crystal & symmetry & case & method & cleavage energy [J m-2] \\
\hline
monoclinic RhTeBr & C2/m & two-dimensional (2D) nanosheet, 3 layers thick & r2SCAN+D3(BJ)-ATM & 0.27 \\
orthorhombic Sn2ZnO3 & Pmn2_1 & two-dimensional (2D) nanosheet, 2 layers thick & MACE-MPA-0+D3(BJ) (machine-learned potential) & 0.37 \\
monoclinic VNi2Te3 & P2_1/m & two-dimensional (2D) nanosheet, 2 layers thick & r2SCAN+D3(BJ) & 0.52 \\
monoclinic Ti2Mo3S10 & Cm & two-dimensional (2D) nanosheet, 2 layers thick & rVV10 & 0.51 \\
monoclinic ordered W0.5Mo0.5S2 & Cm & two-dimensional (2D) nanosheet, 2 layers thick & r2SCAN+D3(BJ) & 0.47 \\
rhombohedral Zr3VS8 & R-3m & two-dimensional (2D) nanosheet, 1 monolayer & r2SCAN+rVV10 & 0.27 \\
monoclinic InGa5Se5S & Cm & two-dimensional (2D) nanosheet, 1 monolayer & PET-MAD-S 1.6+D3(BJ) (machine-learned potential) & 0.30 \\
rhombohedral HfBiTe & R-3m & two-dimensional (2D) nanosheet, 3 layers thick & rev-vdW-DF2 & 0.43 \\